DFT results

formula & space group & theory & result \\
\hline
2H-barium nickelate & - & r²SCAN+U & cell volume 132.1 Å³; number of atoms in the cell 10 \\
SnSrHf2O6 & Amm2 & SevenNet-l3i5 (machine-learned potential) & cell volume 288.3 Å³; number of formula units Z 2 \\
tetragonal Rh$_{5}$Pd & P4/mmm & MACE-MPA-0 (machine-learned potential) & cell volume (6 atoms) 86.01 Å³ \\
cubic InAl$_{3}$As$_{4}$ & P$\bar{4}$3m & PET-OMAD-S (machine-learned potential) & cell volume 192.9 Å³; number of atoms in the cell 8 \\
hexagonal Mn$_{3}$NiSiO$_{7}$ & P6$_{3}$ & PBE+U & cell volume 265.4 Å³; number of formula units Z 2; volume per atom 11.06 Å³ \\
hexagonal RbTaSe$_{2}$ & P$\bar{6}$m2 & r2SCAN meta-GGA & cell volume (Z = 1) 95.09 Å³; volume per atom 23.77 Å³ \\
KClO4 & P6222 & DFT (PBE) & cell volume 381.6 Å³; number of atoms in the cell 18 \\
rhombohedral WCu & R$\bar{3}$m & EAM (force field) & cell volume (hexagonal axes) 90.87 Å³; number of atoms in the cell 6 \\
triclinic In$_{2}$ScGaAl$_{4}$O$_{12}$ & P1 & SevenNet-0 (machine-learned potential) & cell volume (Z = 1) 232.0 Å³; volume per atom 11.60 Å³ \\
In3Ga3N4Sb2 & P3m1 & DFT (PBEsol) & cell volume (12 atoms) 215.5 Å³ \\
cubic vanadium(III) oxide (V$_{2}$O$_{3}$) & Ia$\bar{3}$ & r2SCAN meta-GGA & cell volume (Z = 16) 818.4 Å³ \\
NbMoS2Se2 & R3m & PBE+D3(BJ) & cell volume (hexagonal axes, Z = 3) 340.9 Å³ \\
hexagonal MoRuSi & P$\bar{6}$m2 & OFR2 & cell volume 41.34 Å³; number of atoms in the cell 3 \\
monoclinic Ag$_{2}$In$_{2}$SeS$_{3}$ & C2 & r²SCAN+D3(BJ)-ATM & cell volume 401.4 Å³; number of formula units Z 2; volume per atom 25.09 Å³ \\
ThCr2Si2-type BaCo$_{2}$As$_{2}$ & - & DFT (PBE) & cell volume 200.1 Å³; number of formula units Z 2 \\
monoclinic Y$_{2}$FeCrO$_{6}$ & P2$_{1}$/c & r2SCAN meta-GGA & cell volume (Z = 2) 221.4 Å³ \\
tetragonal potassium azide (KN$_{3}$) & P4/mmm & MS1 & cell volume (4 atoms) 71.67 Å³; volume per atom 17.92 Å³ \\
rhombohedral In$_{3}$O$_{3}$N & R$\bar{3}$m & r2SCAN meta-GGA & cell volume (hexagonal axes, Z = 6) 575.8 Å³ \\
cubic Ba$_{2}$PbUO$_{6}$ & Fm$\bar{3}$m & HSE06 hybrid DFT & cell volume (40 atoms) 716.9 Å³ \\
trigonal silver fulminate (AgNCO) & - & PET-OMat-S+D3(BJ) (machine-learned potential) & cell volume (hexagonal axes) 1207 Å³; number of formula units Z 18 \\
L10 MnIr & - & r2SCAN meta-GGA & cell volume (2 atoms) 27.10 Å³ \\
orthorhombic Er$_{5}$Pr$_{4}$Cr$_{10}$Ge$_{10}$ & Immm & DFT (PBE) & cell volume 1139 Å³; number of atoms in the cell 58 \\
Na3HgF6 & R3 & BEEF-vdW & cell volume (hexagonal axes) 466.1 Å³; number of formula units Z 3; volume per atom 15.54 Å³ \\
Cu7Ag2 & P-31m & BEEF-vdW & cell volume 124.6 Å³; number of atoms in the cell 9 \\
orthorhombic AlGe$_{4}$ & Pmma & r2SCAN meta-GGA & cell volume (40 atoms) 864.0 Å³ \\
orthorhombic In$_{4}$GaPAs$_{4}$ & Imm2 & BEEF-vdW & cell volume 564.9 Å³; number of atoms in the cell 20 \\
Fe5Pt4Ni & Pmmm & DFT-LDA & cell volume 125.5 Å³; number of formula units Z 1; volume per atom 12.55 Å³ \\
tetragonal Zr$_{2}$TaAuN & P4/mmm & AM05 & cell volume 81.77 Å³; number of atoms in the cell 5 \\
orthorhombic NiAgIn$_{2}$ & Imm2 & SevenNet-0 (machine-learned potential) & cell volume (Z = 2) 154.5 Å³ \\
monoclinic RbScZnBr$_{4}$Cl$_{2}$ & C2 & HSE06 hybrid DFT & cell volume (Z = 2) 599.9 Å³ \\
hexagonal UOs$_{2}$ & P6$_{3}$/mmc & r2SCAN meta-GGA & cell volume 212.3 Å³; number of formula units Z 4 \\
B2 RuGa & Pm$\bar{3}$m & DFT (PBEsol) & cell volume 26.75 Å³; number of atoms in the cell 2 \\